DFT (r2SCAN) run on Cs4RbZn3F12 (Im-3m) finished: volume = 17.1 Å³/atom
DFT (r2SCAN) run on Ti6IrGa (Pm-3) finished: mean Bader charge (Ti) = 0.79 e, mean Bader charge (Ir) = -2.96 e, mean Bader charge (Ga) = -1.77 e
r2SCAN+U run on SrCo₂F₆ (No. 162) finished: energy above hull = 27 meV/atom, density = 4.11 g/cm³
DFT (r2SCAN) run on HoMoB4 (Pbam) finished: rms displacement at 298 K (Ho, a) = 0.053 Å, rms displacement at 298 K (Ho, b) = 0.053 Å, rms displacement at 298 K (Ho, c) = 0.051 Å, rms displacement at 298 K (Mo, a) = 0.043 Å, rms displacement at 298 K (Mo, b) = 0.042 Å, rms displacement at 298 K (Mo, c) = 0.044 Å
r2SCAN+SOC run on Bi3InTe6 (R3m), electrons (remark: The undoped crystal's own electrons and holes change the coefficient by 10 μV/K or more up to 10¹⁹ per cm³ at 300 K, up to 10¹⁹ at 600 K and up to 10²⁰ at 900 K, and the second set's often at heavier doping and lower temperature too. Those values hang on the gap, and on giving electrons and holes the same relaxation time. r2SCAN usually makes a gap too narrow. HSE06 gives these bands a gap of 0.03 eV) finished: Seebeck coefficient at 600 K (doping 1e+18 per cm³) = -68 μV/K, Seebeck coefficient at 600 K (doping 1e+19 per cm³) = -100 μV/K, Seebeck coefficient at 600 K (doping 1e+20 per cm³) = -123 μV/K
DFT-LDA run on Ba2HfNbO6 (Fm-3m) (remark: doubtful: it includes the strain energy of another functional's geometry) finished: energy of formation = -3.47 eV/atom
r2SCAN+rVV10 run on NaLiAl₃SbTe₄ (No. 1) finished: energy above competing phases = 65 meV/atom
MACE-MPA-0 (machine-learned potential) run on Hg3Al2Se6 (R3) finished: bulk modulus = 28 GPa
DFT (r2SCAN) run on MgH₄C₄O₆ (No. 15) finished: elastic constant (C11) = 59.0 GPa, elastic constant (C12) = 46.6 GPa, elastic constant (C13) = 33.6 GPa, elastic constant (C22) = 98.9 GPa, elastic constant (C23) = 16.6 GPa, elastic constant (C33) = 72.4 GPa
PET-MAD-S 1.6 (machine-learned potential) run on Y₃Cu₄Zn₂ (110) surface (No. 12), 3.9 Å film finished: surface energy = 1.43 J/m2
DFT (r2SCAN) run on Zr₂Pd₂InBi (No. 122) finished: largest shear thickness coupling k2 = 0.0 %, largest clamped film e31f = 0.04 C/m², largest harvesting figure = 0.01 GPa
r2SCAN+U+rVV10 run on TlCdCoCl₅ (No. 15) finished: electron density of states mass = 6.3 m_e, effective density of conduction states at 300 K = 3.9e+20 per cm³, distance to the next conduction band of its spin = 0.00 eV, hole mass = 2.5 m_e, hole density of states mass = 2.1 m_e, effective density of valence states at 300 K = 7.8e+19 per cm³
PET-OMat-S (machine-learned potential) run on Zr₂Ge (No. 140) finished: bulk modulus = 120 GPa
DFT (r2SCAN) run on Zr₂AsP (No. 194) finished: field gradient Vzz (Zr) = -2.90 ×10²¹ V/m², field gradient's asymmetry (Zr) = 0.00, quadrupole coupling size (Zr) = 12.3 MHz, highest NQR line (Zr) = 3.70 MHz, field gradient Vzz (As) = -0.86 ×10²¹ V/m², field gradient's asymmetry (As) = 0.00
HSE06+SOC run on IrP2 (P21/c), holes finished: Seebeck coefficient at 900 K (doping 1e+18 per cm³) = 672 μV/K, Seebeck coefficient at 900 K (doping 1e+19 per cm³) = 480 μV/K, Seebeck coefficient at 900 K (doping 1e+20 per cm³) = 291 μV/K, Seebeck coefficient at 900 K (doping 1e+21 per cm³) = 130 μV/K
DD-RSH-CAM run on zinc telluride, native Zn interstitial finished: transition level above valence band (+2/+1) = 1.40 eV, transition level below conduction band (+2/+1) = 1.41 eV, transition level above valence band (+1/0) = 1.67 eV, transition level below conduction band (+1/0) = 1.13 eV
DFT (PBEsol) run on SrPdH₄ (No. 71), +3% shear strain between [001] and [100] finished: energy relative to the unstrained cell = 0.409 meV/atom, shear stress = 0.369 GPa
DFT (r2SCAN) run on Sr₂MgPd₄In₃ (No. 115) finished: volume = 23.3 Å³/atom
DFT (r2SCAN) run on V₆Mo₅Ir (No. 71) finished: theoretical band gap = 0.00 eV
r2SCAN+rVV10 run on amorphous As30Ge30Te28Se12 (remark: a learned potential made the glass) finished: mean Born charge (As) = -0.05 e, mean Born charge (Ge) = 1.90 e, mean Born charge (Se) = -1.80 e, mean Born charge (Te) = -1.17 e
r2SCAN+rVV10 run on Cr₃Nb₅Se₂₀ (No. 6) finished: states at the Fermi level per eV per atom of its element (Cr 3d) = 0.10, states at the Fermi level per eV per atom of its element (Nb 4d) = 0.58, states at the Fermi level per eV per atom of its element (Se 4p) = 0.12
DFT (PBEsol) run on CuPb2As3 (Cc), +1.5% biaxial strain in the (010) plane (remark: without LO-TO splitting) finished: top optical phonon = 239 cm-1
strained cells' stresses (r2SCAN) run on Tl₂CuCdScTe₄ (No. 12) finished: longitudinal modulus, as AMSET was given it = 51 GPa
HSE06+SOC run on P4ON6 (Pnnm), holes finished: Seebeck coefficient at 300 K (doping 1e+18 per cm³) = 752 μV/K, Seebeck coefficient at 300 K (doping 1e+19 per cm³) = 554 μV/K, Seebeck coefficient at 300 K (doping 1e+20 per cm³) = 356 μV/K, Seebeck coefficient at 300 K (doping 1e+21 per cm³) = 167 μV/K